First-principles data

crystal & symmetry & functional & remark & result \\
\hline
La3Si2N3O4 & Immm & DFT-PBE & - & unit cell volume (24 atoms) 289.3 Å³ \\
Zr2CO & Fd-3m & SevenNet-0 (machine-learned potential) & - & conventional cell volume 812.5 Å³; number of atoms in the cell 64; volume per atom 12.70 Å³ \\
Ag3POTe3 & Cm & DFT-HSE06 & - & unit cell volume 443.3 Å³; number of formula units Z 2 \\
CoPt7 & Fm-3m & PET-OMat-S (machine-learned potential) & - & cell volume V 485.3 Å³; number of formula units Z 4 \\
AgCuPdBi & F-43m & DFT-PBEsol & - & unit cell volume (Z = 4) 279.7 Å³; volume per atom 17.48 Å³ \\
wurtzite InN & P63mc & GFN1-xTB (tight binding) & - & conventional cell volume 69.68 Å³; number of formula units Z 2 \\
Ta4HfB6 & P2/m & SevenNet-0 (machine-learned potential) & - & conventional cell volume (11 atoms) 121.5 Å³; volume per atom 11.04 Å³ \\
Cu3VSe4 & I-43m & PET-MAD-S 1.6 (machine-learned potential) & - & unit-cell volume (16 atoms) 292.7 Å³; volume per atom 18.29 Å³ \\
Hf4SiP & I422 & r2SCAN+D3(BJ) & - & volume of the conventional unit cell (12 atoms) 213.4 Å³; volume per atom 17.79 Å³ \\
Bi2FeAlO6 & P4/mmm & DFT-PBE & - & unit-cell volume (10 atoms) 111.4 Å³ \\
Ti5Pd3 & P4/mmm & DFT-r2SCAN & - & cell volume V (8 atoms) 127.0 Å³ \\
Al3B5Sb8 & P3m1 & r2SCAN+D3(BJ) & - & unit-cell volume (Z = 1) 336.4 Å³ \\
Ca5OSe4 & I4/mmm & DFT-PBEsol & - & volume of the conventional unit cell 466.9 Å³; number of atoms in the cell 20 \\
Fe9Zn & P4/mmm & DFT-r2SCAN & - & unit cell volume (Z = 1) 119.2 Å³ \\
SrRu3Ir3As4 & P-6m2 & DFT-PBE & - & volume of the unit cell 177.4 Å³; number of formula units Z 1; volume per atom 16.13 Å³ \\
NiSi & Pmmn & DFT-r2SCAN & - & volume of the unit cell (4 atoms) 45.26 Å³ \\
Ca2MnN2 & C2/m & DFT-r2SCAN & not the ground state; doubtful: the cell isn't fully relaxed & volume of the unit cell 309.5 Å³; number of atoms in the cell 20 \\
ordered ZnS0.8Se0.2 & Cm & PET-OMat-S (machine-learned potential) & - & unit cell volume 416.9 Å³; number of atoms in the cell 20; volume per atom 20.85 Å³ \\
TiCrH4 & P4/mmm & DFT-r2SCAN & - & unit-cell volume 41.76 Å³; number of atoms in the cell 6 \\
CSi3 & R3 & DFT-PBEsol & - & cell volume (hexagonal axes) 522.2 Å³; number of atoms in the cell 36 \\
Zr3Ta5C8 & R-3m & MACE-MPA-0 (machine-learned potential) & - & unit cell volume (hexagonal axes, 48 atoms) 565.8 Å³ \\
La4IrSi3 & Pmm2 & DFT-r2SCAN & - & volume of the conventional unit cell (Z = 1) 205.1 Å³ \\
BaZnSb2 & P4/nmm & DFT-HSE06 & - & volume of the unit cell (Z = 2) 242.4 Å³ \\
FeCoPd & I4mm & DFT-PBE & - & unit cell volume (6 atoms) 78.10 Å³ \\
(NO2)BrF4 & C2/m & r2SCAN+D4 & - & volume of the unit cell 229.0 Å³; number of formula units Z 2 \\
LaCuSb2 & P4/nmm & DFT-r2SCAN & - & conventional cell volume (8 atoms) 201.0 Å³ \\
Nb4Cu3 & I4/mmm & SOGGA & - & volume of the conventional unit cell 208.3 Å³; number of formula units Z 2 \\
LaBO3 & Pnma & DFT-HSE06 & - & volume of the unit cell 247.6 Å³; number of atoms in the cell 20; volume per atom 12.38 Å³ \\
AgNiPd2O6 & C2/m & DFT-r2SCAN & - & cell volume (20 atoms) 262.8 Å³ \\
Li6Hf2TiN6 & P31m & DFT-r2SCAN & - & unit-cell volume (15 atoms) 143.8 Å³; volume per atom 9.590 Å³ \\
KAu(N3)4 & C2/c & DFT-r2SCAN & - & unit cell volume 859.6 Å³; number of formula units Z 4; volume per atom 15.35 Å³ \\
SnSi3Ge2N8 & Pm & MACE-MPA-0+D3(BJ) (machine-learned potential) & - & conventional cell volume 166.9 Å³; number of atoms in the cell 14 \\